With hybrid DFT (HSE06), we obtain for a (100) film of Sr2Pd2Ga (about 10 Å thick (on the ordered crystal's own axes), with Ba for the outermost Sr) an E_vac − EF of 2.22 eV.

Calculations on the (001) facet of La6 P2 Sb1 Te3 in No. 12 (La termination above Te) with r2SCAN+rVV10 yield an E_vac − EF of 3.15 eV.

With DFT (r2SCAN), we obtain for the (001) facet of Ge1 Nb5 in No. 65 (Nb2Ge termination above 3 Nb) an E_vac − EF of 3.65 eV.

Calculations on the (112) facet of Mg2 Si2 Y1 in No. 123 with DFT (r2SCAN) yield an E_vac − EF of 3.80 eV.